Computed values

DFT (r2SCAN) predicts that the O 1s core level of pre-perovskite PbTiO3 (I4/m) (reference: IrO2, in space group 136) has an electron binding energy with the valence band edge E$_v$ taken as zero of 528.00 eV, a XPS chemical shift of -2.00 eV, a core-level shift in the initial-state approximation of -3.02 eV and a BE shift due to core-hole screening of 1.02 eV.